Computed values

When Ag2S (P4/nmm, #129) is calculated with DFT-r2SCAN, the electron DOS effective mass is 0.27 m_0, the effective density of states in the conduction band at 300 K is 3.4e+18 per cm³, the energy offset of the second conduction band from the first is 0.89 eV, the effective mass of holes is 0.50 m_0, the hole density-of-states effective mass is 0.87 m_0 and the valence band effective density of states Nv at 300 K is 2e+19 per cm³. Measurements on Ag2S (α, acanthite, P21/c) find a hole mass of 1.096 m_e (polycrystal).
When Al3Si4Sb3 (P21) is calculated with r2SCAN+rVV10, the formation energy per atom is -0.09 eV/atom.
When BaSrNiRh (R3m, #160) is calculated with r2SCAN+rVV10, the minimum Ni–Rh interatomic distance is 2.44 Å, the minimum Sr–Ni interatomic distance is 3.10 Å and the minimum Ba–Rh interatomic distance is 3.18 Å.
When Cu2Ga2SeS3 (C2, #5) is calculated with DFT-r2SCAN, the largest electro-optic tensor element rij is 3.08 pm/V, the (n³r)_max is 68.5 pm/V and the largest electro-optic n³r normalised to the permittivity along the field is 6.66 pm/V.
When Fm-3m NaCl(110) covered by P6_3/mmc Ti3Al(0001) is calculated with r2SCAN+rVV10 with HSE06 band edges (remark: this method failed a lab check: a barrier's change between two metals on one substrate), the barrier height ΦBn is 0.885 eV and the barrier height ΦBp is 5.80 eV.
We ran DFT-r2SCAN on GaAl2CrS6 (C2/c, #15) and found that its bulk modulus K is 84 GPa.
We ran DFT-r2SCAN on Sc6FeCu5 (Immm, #71) and found that its mean Bader basin volume V_Bader of Sc is 11.5 Å³, its mean Bader basin volume V_Bader of Fe is 22.2 Å³ and its mean Bader basin volume V_Bader of Cu is 22.0 Å³.
When Ca5Ir2Zn5 (C2/m) is calculated with DFT-r2SCAN, the density of states at the Fermi level is 0.46 per eV per atom.
When MgCdSn2As4 (I-4, #82) is calculated with DFT-r2SCAN, the G is 25 GPa and the Young's modulus E is 66 GPa.
When V3O5 (P2/c, #13) is calculated with r2SCAN+U, the G is 94.0 GPa, the Young's modulus E is 245 GPa, the Poisson's ratio is 0.31, the volumetric mass density is 4.69 g/cm³, the bulk modulus (K) is 210 GPa and the elastic anisotropy (universal index) is 0.23. Experimentally, V3O5 (P2/c) has a density of 4.76 g/cm³ (Magnéli phase) and a bulk modulus of 269 GPa (single crystal, isothermal, linear PV fit, diamond anvil cell XRD).
We ran DFT-r2SCAN on Zr3Co2Rh (P4/mmm, #123) and found that its plasma energy is 4.20 eV, its root-mean-square Fermi velocity is 4.31 ×10⁵ m/s, its ρ0λ product is 12.8 ×10⁻¹⁶ Ω m², its plasma frequency along the direction where it is lowest is 3.15 eV, its largest principal plasma frequency is 4.64 eV and its product of bulk resistivity and mean free path (ρ0λ) along the optimal axis is 10.7 ×10⁻¹⁶ Ω m².
We ran DFT-r2SCAN on Na6HfO5 (I4mm, #107) and found that its formation energy per atom is -2.09 eV/atom.
We ran PET-OMAD-S (machine-learned potential) on MgAuCu2 (I-4m2, #119) and found that its lowest optical phonon frequency at Γ (imaginary shown as negative) is 101.5 1/cm.
We ran DFT (LDA) on linzhiite (FeSi2) (-1% uniaxial strain parallel to [001]) and found that its lowest optical phonon frequency at Γ (imaginary shown as negative) is 234.8 1/cm.
When TiIrRuGe (I-4m2, #119) is calculated with TASK, the density of states within about 0.2 eV of the Fermi energy is 0.268 states/eV per atom and the ⟨vF⟩ is 6.690 10⁵ m/s.
When crystalline Ru3Nb/a-HfO2, with 4.5 interfacial O atoms per nm² is calculated with r2SCAN with HSE06 band edges (remark: a learned potential made the glass; doubtful), the barrier height ΦBp is 3.376 eV.